Simulation summary

We ran HSE06+D3 on Sr (Fm-3m) and found that its unit cell volume (4 atoms) is 212.2 Å³ and its volume per atom is 53.06 Å³.
When ScTaN₂O (P4mm) is calculated with DFT-PBEsol, the unit cell volume (5 atoms) is 68.43 Å³.
We ran DFT-r2SCAN on Mg₂Ta₂O₇ (C2/m) and found that its unit cell volume is 297.6 Å³ and its number of formula units Z is 2.
When W₃S₄Te₂ (Cm) is calculated with r2SCAN+D3(BJ), the unit cell volume (18 atoms) is 368.7 Å³.
When Ni₃NbO₆ (Pbcn) is calculated with r2SCAN+U, the unit cell volume is 829.6 Å³ and the number of atoms in the cell is 80.
When LaInO₃ (P6₃/mmc) is calculated with SevenNet-0 (machine-learned potential), the unit cell volume is 160.7 Å³ and the number of formula units Z is 2.
We ran r2SCAN+rVV10 on C12H20O4 (P21) and found that its unit cell volume is 537.1 Å³ and its number of formula units Z is 2.
When Co4Cu5AgAl4 (P-1) is calculated with DFT-r2SCAN, the unit cell volume (Z = 1) is 169.0 Å³ and the volume per atom is 12.07 Å³.
We ran MACE-MPA-0 (machine-learned potential) on Lu₂GaAlO₆ (R3) and found that its unit cell volume (hexagonal axes) is 343.9 Å³ and its number of formula units Z is 3.
When PbCd₂I₃Cl₃ (R3) is calculated with r2SCAN+rVV10, the unit cell volume (hexagonal axes, 27 atoms) is 939.3 Å³ and the volume per atom is 34.79 Å³.
We ran MACE-MPA-0+D3(BJ) (machine-learned potential) on AgSbSe₂ (Pnma) and found that its unit cell volume (Z = 4) is 418.7 Å³.
We ran DFT-PBE on cubic SnTe and found that its unit cell volume is 261.4 Å³ and its number of atoms in the cell is 8.